r2SCAN + spin-orbit coupling predicts that conduction-band electrons in BaGa2As2O7 (space group R32) has a highest power factor over relaxation time (300 K) of 14 ×10¹⁰ W/(m K² s), a highest power factor over relaxation time (600 K) of 23 ×10¹⁰ W/(m K² s) and a highest power factor over relaxation time (900 K) of 25 ×10¹⁰ W/(m K² s).

HSE06 + spin-orbit coupling gives free holes in Sr3Co(CN)3 (space group P6_3/m) a highest power factor over relaxation time (300 K) of 20 ×10¹⁰ W/(m K² s), a highest power factor over relaxation time (600 K) of 25 ×10¹⁰ W/(m K² s) and a highest power factor over relaxation time (900 K) of 25 ×10¹⁰ W/(m K² s).

HSE06 + spin-orbit coupling predicts that conduction-band electrons in beta-Y2Si2O7 (space group C2/m) has a highest power factor over relaxation time (300 K) of 3.0 ×10¹⁰ W/(m K² s), a highest power factor over relaxation time (600 K) of 8.3 ×10¹⁰ W/(m K² s) and a highest power factor over relaxation time (900 K) of 16 ×10¹⁰ W/(m K² s).

r2SCAN + spin-orbit coupling predicts that conduction-band electrons in Aurivillius-phase BaBi2Ta2O9 (space group I4/mmm) has a highest power factor over relaxation time (300 K) of 6.1 ×10¹⁰ W/(m K² s), a highest power factor over relaxation time (600 K) of 15 ×10¹⁰ W/(m K² s) and a highest power factor over relaxation time (900 K) of 25 ×10¹⁰ W/(m K² s).

HSE06 + spin-orbit coupling gives free holes in monoclinic Rb2KYF6 (remark: The holes are so heavy that they may hop rather than move in bands, which the calculation assumes) a highest power factor over relaxation time (300 K) of 3.0 ×10¹⁰ W/(m K² s), a highest power factor over relaxation time (600 K) of 3.3 ×10¹⁰ W/(m K² s) and a highest power factor over relaxation time (900 K) of 3.4 ×10¹⁰ W/(m K² s).

HSE06 + spin-orbit coupling predicts that conduction-band electrons in YScO2Te (space group P2_1/m) has a highest power factor over relaxation time (300 K) of 7.1 ×10¹⁰ W/(m K² s), a highest power factor over relaxation time (600 K) of 19 ×10¹⁰ W/(m K² s) and a highest power factor over relaxation time (900 K) of 35 ×10¹⁰ W/(m K² s).

HSE06 + spin-orbit coupling gives free holes in ordered Mg0.25Cd0.75O (space group P-43m) a highest power factor over relaxation time (300 K) of 49 ×10¹⁰ W/(m K² s), a highest power factor over relaxation time (600 K) of 72 ×10¹⁰ W/(m K² s) and a highest power factor over relaxation time (900 K) of 78 ×10¹⁰ W/(m K² s).

HSE06 + spin-orbit coupling gives conduction-band electrons in Sr2PbO4 (space group Pbam) a highest power factor over relaxation time (300 K) of 2.6 ×10¹⁰ W/(m K² s), a highest power factor over relaxation time (600 K) of 7.3 ×10¹⁰ W/(m K² s) and a highest power factor over relaxation time (900 K) of 13 ×10¹⁰ W/(m K² s).

HSE06 + spin-orbit coupling gives free holes in CaSO4 (space group P6_422) a highest power factor over relaxation time (300 K) of 6.5 ×10¹⁰ W/(m K² s), a highest power factor over relaxation time (600 K) of 9.7 ×10¹⁰ W/(m K² s) and a highest power factor over relaxation time (900 K) of 11 ×10¹⁰ W/(m K² s).

HSE06 + spin-orbit coupling gives conduction-band electrons in ordered AgSn0.5Si0.5Te2 (space group Fmm2) a highest power factor over relaxation time (300 K) of 18 ×10¹⁰ W/(m K² s), a highest power factor over relaxation time (600 K) of 58 ×10¹⁰ W/(m K² s) and a highest power factor over relaxation time (900 K) of 87 ×10¹⁰ W/(m K² s).

r2SCAN + spin-orbit coupling gives holes in alpha-Ga4GeO8 (space group C2/m) (remark: The holes are so heavy that they may hop rather than move in bands, which the calculation assumes) a highest power factor over relaxation time (300 K) of 8.4 ×10¹⁰ W/(m K² s), a highest power factor over relaxation time (600 K) of 13 ×10¹⁰ W/(m K² s) and a highest power factor over relaxation time (900 K) of 17 ×10¹⁰ W/(m K² s).

HSE06 + spin-orbit coupling gives conduction-band electrons in ordered Mg0.2Cd0.8Se (space group R3m) a highest power factor over relaxation time (300 K) of 1.5 ×10¹⁰ W/(m K² s), a highest power factor over relaxation time (600 K) of 3.9 ×10¹⁰ W/(m K² s) and a highest power factor over relaxation time (900 K) of 6.9 ×10¹⁰ W/(m K² s).

HSE06 + spin-orbit coupling gives free holes in WN2 (space group Fd-3m) a highest power factor over relaxation time (300 K) of 40 ×10¹⁰ W/(m K² s), a highest power factor over relaxation time (600 K) of 69 ×10¹⁰ W/(m K² s) and a highest power factor over relaxation time (900 K) of 87 ×10¹⁰ W/(m K² s).

HSE06 + spin-orbit coupling gives conduction-band electrons in paraelectric SbSI a highest power factor over relaxation time (300 K) of 12 ×10¹⁰ W/(m K² s), a highest power factor over relaxation time (600 K) of 23 ×10¹⁰ W/(m K² s) and a highest power factor over relaxation time (900 K) of 32 ×10¹⁰ W/(m K² s).

HSE06 + spin-orbit coupling gives free holes in Sr3Nb2O8 (space group R-3m) a highest power factor over relaxation time (300 K) of 27 ×10¹⁰ W/(m K² s), a highest power factor over relaxation time (600 K) of 35 ×10¹⁰ W/(m K² s) and a highest power factor over relaxation time (900 K) of 35 ×10¹⁰ W/(m K² s).

r2SCAN + spin-orbit coupling gives free holes in Ba5Si8O21 (space group C2/c) (remark: The holes are so heavy that they may hop rather than move in bands, which the calculation assumes) a highest power factor over relaxation time (300 K) of 0.38 ×10¹⁰ W/(m K² s), a highest power factor over relaxation time (600 K) of 0.60 ×10¹⁰ W/(m K² s) and a highest power factor over relaxation time (900 K) of 0.80 ×10¹⁰ W/(m K² s).

HSE06 + spin-orbit coupling gives holes in Ba2Ca(PO4)2 (space group C2/m) (remark: The holes are so heavy that they may hop rather than move in bands, which the calculation assumes) a highest power factor over relaxation time (300 K) of 11 ×10¹⁰ W/(m K² s), a highest power factor over relaxation time (600 K) of 14 ×10¹⁰ W/(m K² s) and a highest power factor over relaxation time (900 K) of 15 ×10¹⁰ W/(m K² s).

r2SCAN + spin-orbit coupling gives conduction-band electrons in WGe2 (space group Pnma) (remark: The undoped crystal's own electrons and holes change the coefficient by 10 μV/K or more up to 10²⁰ per cm³ at 300 K, up to 10²¹ at 600 K and up to 10²¹ at 900 K, and the second set's often at heavier doping and lower temperature too. Those values, of which some even have their sign reversed, hang on the overlap, and on giving electrons and holes the same relaxation time. HSE06 gives these bands no gap) a highest power factor over relaxation time (300 K) of 1.4 ×10¹⁰ W/(m K² s), a highest power factor over relaxation time (600 K) of 4.9 ×10¹⁰ W/(m K² s) and a highest power factor over relaxation time (900 K) of 8.8 ×10¹⁰ W/(m K² s).

HSE06 + spin-orbit coupling gives free holes in ordered Sr0.5Ca0.5MgSn (space group P3m1) a highest power factor over relaxation time (300 K) of 1.9 ×10¹⁰ W/(m K² s), a highest power factor over relaxation time (600 K) of 7.2 ×10¹⁰ W/(m K² s) and a highest power factor over relaxation time (900 K) of 14 ×10¹⁰ W/(m K² s).

r2SCAN + spin-orbit coupling predicts that electrons in SrHfO3 (space group R-3c) has a highest power factor over relaxation time (with a coefficient of at least 100 microvolt per K, 300 K) of 7.4 ×10¹⁰ W/(m K² s) and a highest power factor over relaxation time (with a coefficient of at least 100 microvolt per K, 600 K) of 30 ×10¹⁰ W/(m K² s).

HSE06 + spin-orbit coupling predicts that conduction-band electrons in Al2CTe (space group I-42d) has a highest power factor over relaxation time (with a coefficient of at least 100 microvolt per K, 600 K) of 6.6 ×10¹⁰ W/(m K² s) and a highest power factor over relaxation time (with a coefficient of at least 100 microvolt per K, 900 K) of 15 ×10¹⁰ W/(m K² s).

HSE06 + spin-orbit coupling predicts that conduction-band electrons in RbSnIO6 (space group P6_322) has a highest power factor over relaxation time (300 K) of 3.3 ×10¹⁰ W/(m K² s), a highest power factor over relaxation time (600 K) of 8.8 ×10¹⁰ W/(m K² s) and a highest power factor over relaxation time (900 K) of 15 ×10¹⁰ W/(m K² s).

r2SCAN + spin-orbit coupling gives conduction-band electrons in triclinic BiTaO4 a highest power factor over relaxation time (300 K) of 11 ×10¹⁰ W/(m K² s), a highest power factor over relaxation time (600 K) of 16 ×10¹⁰ W/(m K² s) and a highest power factor over relaxation time (900 K) of 17 ×10¹⁰ W/(m K² s).

r2SCAN + spin-orbit coupling predicts that holes in CsAgBr2 (space group Cmcm) has a highest power factor over relaxation time (300 K) of 21 ×10¹⁰ W/(m K² s), a highest power factor over relaxation time (600 K) of 40 ×10¹⁰ W/(m K² s) and a highest power factor over relaxation time (900 K) of 54 ×10¹⁰ W/(m K² s).

HSE06 + spin-orbit coupling gives holes in C20H26O16Zn2 (space group P-1) (remark: The holes are so heavy that they may hop rather than move in bands, which the calculation assumes) a highest power factor over relaxation time (300 K) of 6.2 ×10¹⁰ W/(m K² s), a highest power factor over relaxation time (600 K) of 6.8 ×10¹⁰ W/(m K² s) and a highest power factor over relaxation time (900 K) of 6.0 ×10¹⁰ W/(m K² s).

HSE06 + spin-orbit coupling predicts that free holes in NaZn(CO3)(OH) (space group Pc) has a highest power factor over relaxation time (300 K) of 18 ×10¹⁰ W/(m K² s) and a highest power factor over relaxation time (900 K) of 35 ×10¹⁰ W/(m K² s).

r2SCAN + spin-orbit coupling gives conduction-band electrons in rock-salt LaSb (remark: The undoped crystal's own electrons and holes change the coefficient by 10 μV/K or more up to 10²⁰ per cm³ at 300 K, up to 10²⁰ at 600 K and up to 10²⁰ at 900 K, and the second set's often at heavier doping and lower temperature too. Those values hang on the overlap, and on giving electrons and holes the same relaxation time. r2SCAN can close a real gap. HSE06 gives these bands no gap) a highest power factor over relaxation time (300 K) of 4.0 ×10¹⁰ W/(m K² s), a highest power factor over relaxation time (600 K) of 15 ×10¹⁰ W/(m K² s) and a highest power factor over relaxation time (900 K) of 30 ×10¹⁰ W/(m K² s).

r2SCAN + spin-orbit coupling gives conduction-band electrons in BaSr5S6 (space group C2/m) a highest power factor over relaxation time (300 K) of 10 ×10¹⁰ W/(m K² s), a highest power factor over relaxation time (600 K) of 28 ×10¹⁰ W/(m K² s) and a highest power factor over relaxation time (900 K) of 48 ×10¹⁰ W/(m K² s).

r2SCAN + spin-orbit coupling gives conduction-band electrons in Ga2Ge2O7 (space group P2_1/c) a highest power factor over relaxation time (300 K) of 2.3 ×10¹⁰ W/(m K² s), a highest power factor over relaxation time (600 K) of 6.4 ×10¹⁰ W/(m K² s) and a highest power factor over relaxation time (900 K) of 12 ×10¹⁰ W/(m K² s).

r2SCAN + spin-orbit coupling gives free holes in ordered AuBSe0.5S1.5 (space group C2) a highest power factor over relaxation time (300 K) of 10 ×10¹⁰ W/(m K² s), a highest power factor over relaxation time (600 K) of 26 ×10¹⁰ W/(m K² s) and a highest power factor over relaxation time (900 K) of 39 ×10¹⁰ W/(m K² s).

HSE06 + spin-orbit coupling predicts that holes in SrSnS3 (space group Pnma) has a highest power factor over relaxation time (300 K) of 15 ×10¹⁰ W/(m K² s), a highest power factor over relaxation time (600 K) of 28 ×10¹⁰ W/(m K² s) and a highest power factor over relaxation time (900 K) of 38 ×10¹⁰ W/(m K² s).

r2SCAN + spin-orbit coupling gives free holes in CrP2 (space group C2/m) (remark: The undoped crystal's own electrons and holes change the coefficient by 10 μV/K or more up to 10²¹ per cm³ at 300 K, up to 10²¹ at 600 K and up to 10²¹ at 900 K, and the second set's often at heavier doping and lower temperature too. Those values hang on the overlap, and on giving electrons and holes the same relaxation time. r2SCAN can close a real gap. HSE06 gives these bands no gap) a highest power factor over relaxation time (300 K) of 1.1 ×10¹⁰ W/(m K² s), a highest power factor over relaxation time (600 K) of 2.8 ×10¹⁰ W/(m K² s) and a highest power factor over relaxation time (900 K) of 3.0 ×10¹⁰ W/(m K² s).